Calculated properties

At the r²SCAN + SOC level, holes in GaSiTe [R-3m, No. 166] (remark: The undoped crystal's own electrons and holes change the coefficient by 10 μV/K or more up to 10¹⁸ per cm³ at 900 K, and the second set's often at heavier doping and lower temperature too. Those values hang on the gap, and on giving electrons and holes the same relaxation time. r2SCAN usually makes a gap too narrow. HSE06 gives these bands a gap of 1.08 eV) shows a S at carrier concentration 1e+18 cm⁻³ and T = 300 K of 356 μV/K, a S at carrier concentration 1e+19 cm⁻³ and T = 300 K of 173 μV/K and a S at carrier concentration 1e+20 cm⁻³ and T = 300 K of 55 μV/K.